Calculated properties

formula  space group  method  result
LaLiO2  P2_1/c, monoclinic  r2SCAN  one-dimensional r.m.s. amplitude of vibration of lithium atoms at 298 K 0.120 Å; one-dimensional r.m.s. amplitude of vibration of lanthanum atoms at 298 K 0.070 Å; one-dimensional r.m.s. amplitude of vibration of oxygen atoms at 298 K 0.086 Å
AlSiSe3  P-31m, trigonal  r2SCAN+rVV10  one-dimensional r.m.s. amplitude of vibration of aluminum atoms at 298 K 0.109 Å; one-dimensional r.m.s. amplitude of vibration of silicon atoms at 298 K 0.097 Å; one-dimensional r.m.s. amplitude of vibration of selenium atoms at 298 K 0.100 Å
Cu6GeMoS8  P63mc  r2SCAN  one-dimensional r.m.s. amplitude of vibration of copper atoms at 298 K 0.113 Å; one-dimensional r.m.s. amplitude of vibration of germanium atoms at 298 K 0.084 Å; one-dimensional r.m.s. amplitude of vibration of molybdenum atoms at 298 K 0.080 Å; one-dimensional r.m.s. amplitude of vibration of sulfur atoms at 298 K 0.094 Å
ZnBe3O4  I-42m  r2SCAN  one-dimensional r.m.s. amplitude of vibration of zinc atoms at 298 K 0.066 Å; one-dimensional r.m.s. amplitude of vibration of beryllium atoms at 298 K 0.069 Å; one-dimensional r.m.s. amplitude of vibration of oxygen atoms at 298 K 0.062 Å
Sc(HCO2)3  R-3c  r2SCAN+rVV10  one-dimensional r.m.s. amplitude of vibration of scandium atoms at 298 K 0.125 Å; one-dimensional r.m.s. amplitude of vibration of hydrogen atoms at 298 K 0.211 Å; one-dimensional r.m.s. amplitude of vibration of carbon atoms at 298 K 0.135 Å; one-dimensional r.m.s. amplitude of vibration of oxygen atoms at 298 K 0.177 Å
double perovskite NbCoSr2O6  Fm-3m, cubic  r2SCAN+U  one-dimensional r.m.s. amplitude of vibration of strontium atoms at 298 K 0.078 Å; one-dimensional r.m.s. amplitude of vibration of cobalt atoms at 298 K 0.048 Å; one-dimensional r.m.s. amplitude of vibration of niobium atoms at 298 K 0.051 Å; one-dimensional r.m.s. amplitude of vibration of oxygen atoms at 298 K 0.083 Å
NbTaCu6S8  P-4m2, tetragonal  r2SCAN  one-dimensional r.m.s. amplitude of vibration of copper atoms at 298 K 0.121 Å; one-dimensional r.m.s. amplitude of vibration of tantalum atoms at 298 K 0.077 Å; one-dimensional r.m.s. amplitude of vibration of niobium atoms at 298 K 0.077 Å; one-dimensional r.m.s. amplitude of vibration of sulfur atoms at 298 K 0.098 Å